First-principles data

La$_{2}$IrAuC (P4/mmm)
functional: r2SCAN
ε$_{2}$ at 3 eV excluding the intraband (Drude) term: 7.3
ε$_{2}$ at 5 eV excluding the intraband (Drude) term: 8.2

Ti$_{2}$RhCu (P4/mmm)
functional: r2SCAN
ε$_{2}$ at 0.5 eV excluding the intraband (Drude) term: 52
ε$_{2}$ at 0.75 eV excluding the intraband (Drude) term: 49
ε$_{2}$ at 1 eV excluding the intraband (Drude) term: 61
ε$_{2}$ at 1.25 eV excluding the intraband (Drude) term: 45
ε$_{2}$ at 1.5 eV excluding the intraband (Drude) term: 27
ε$_{2}$ at 2 eV excluding the intraband (Drude) term: 14

Pd8Pt2Sn (C2/m)
functional: r2SCAN
ε$_{2}$ at 3 eV excluding the intraband (Drude) term: 10
ε$_{2}$ at 5 eV excluding the intraband (Drude) term: 4.9

Ta2PtSe6 (C2/m)
functional: r2SCAN+rVV10
ε$_{2}$ at 3 eV excluding the intraband (Drude) term: 9.8
ε$_{2}$ at 5 eV excluding the intraband (Drude) term: 11

Pd7AgGa2 (I4/mmm)
functional: r2SCAN
ε$_{2}$ at 0.5 eV excluding the intraband (Drude) term: 46
ε$_{2}$ at 0.75 eV excluding the intraband (Drude) term: 41
ε$_{2}$ at 1 eV excluding the intraband (Drude) term: 31
ε$_{2}$ at 1.25 eV excluding the intraband (Drude) term: 26
ε$_{2}$ at 1.5 eV excluding the intraband (Drude) term: 24
ε$_{2}$ at 2 eV excluding the intraband (Drude) term: 18

CaHf$_{2}$Pd$_{3}$ (P4/mmm)
functional: r2SCAN
ε$_{2}$ at 3 eV excluding the intraband (Drude) term: 6.2
ε$_{2}$ at 5 eV excluding the intraband (Drude) term: 10

Na$_{2}$TlIn$_{6}$ (R$\bar{3}$m)
functional: r2SCAN
ε$_{2}$ at 0.5 eV excluding the intraband (Drude) term: 93
ε$_{2}$ at 0.75 eV excluding the intraband (Drude) term: 66
ε$_{2}$ at 1 eV excluding the intraband (Drude) term: 69
ε$_{2}$ at 1.25 eV excluding the intraband (Drude) term: 51
ε$_{2}$ at 1.5 eV excluding the intraband (Drude) term: 47
ε$_{2}$ at 2 eV excluding the intraband (Drude) term: 19

CrTeS (P3m1)
functional: r2SCAN+rVV10
ε$_{2}$ at 3 eV excluding the intraband (Drude) term: 8.3
ε$_{2}$ at 5 eV excluding the intraband (Drude) term: 5.7

Y$_{2}$ZrZn (P4/mmm)
functional: r2SCAN
ε$_{2}$ at 0.5 eV excluding the intraband (Drude) term: 59
ε$_{2}$ at 0.75 eV excluding the intraband (Drude) term: 60
ε$_{2}$ at 1 eV excluding the intraband (Drude) term: 49
ε$_{2}$ at 1.25 eV excluding the intraband (Drude) term: 30
ε$_{2}$ at 1.5 eV excluding the intraband (Drude) term: 18
ε$_{2}$ at 2 eV excluding the intraband (Drude) term: 15

Zr$_{5}$C$_{4}$N (R$\bar{3}$m)
functional: r2SCAN
ε$_{2}$ at 0.5 eV excluding the intraband (Drude) term: 31
ε$_{2}$ at 0.75 eV excluding the intraband (Drude) term: 11
ε$_{2}$ at 1 eV excluding the intraband (Drude) term: 8.4
ε$_{2}$ at 1.25 eV excluding the intraband (Drude) term: 9.9
ε$_{2}$ at 1.5 eV excluding the intraband (Drude) term: 8.3
ε$_{2}$ at 2 eV excluding the intraband (Drude) term: 14

SrNiPt$_{2}$Ga$_{4}$ (R$\bar{3}$m)
functional: r2SCAN
ε$_{2}$ at 3 eV excluding the intraband (Drude) term: 8.4
ε$_{2}$ at 5 eV excluding the intraband (Drude) term: 6.7

MgAl (P4/mmm)
functional: r2SCAN
ε$_{2}$ at 3 eV excluding the intraband (Drude) term: 7.0
ε$_{2}$ at 5 eV excluding the intraband (Drude) term: 1.3